DFT results

* orthorhombic TaNi3Pd3Al (Fmm2, #42): PET-OMat-S (machine-learned potential) unit cell volume 868.9 Å³, number of formula units Z 8, volume per atom 13.58 Å³
* orthorhombic Ti3RuPt2Fe3Al3 (Imm2, #44): r²SCAN (remark: doubtful) unit cell volume (Z = 2) 323.2 Å³, volume per atom 13.47 Å³
* monoclinic Co2PdPt8 (C2/m, #12): r²SCAN volume of the unit cell (22 atoms) 322.5 Å³, volume per atom 14.66 Å³
* Ag2MgSnSe4 (I-42m): r2SCAN+rVV10 unit-cell volume (Z = 2) 431.5 Å³